First-principles data

cubic SiGe3C4 in P-43m was studied in r2SCAN+D3(BJ), where its volume of the conventional unit cell equals 91.22 Å³ and its number of atoms in the cell equals 8.